Simulation summary

GGA-PBE gives BrF2Na in R-3m a unit-cell volume (hexagonal axes) of 232.2 Å³ and a number of atoms in the cell of 12.
r²SCAN gives Ni3Ge2Si in P21/c a unit-cell volume (24 atoms) of 307.9 Å³ and a volume per atom of 12.83 Å³.
r2SCAN+U gives AmCrEuO6Zr in F-43m a unit-cell volume (Z = 4) of 507.2 Å³.
GGA-PBEsol gives AlGa3Se8Zn2 in R-3m a unit-cell volume (hexagonal axes) of 901.0 Å³ and a number of atoms in the cell of 42.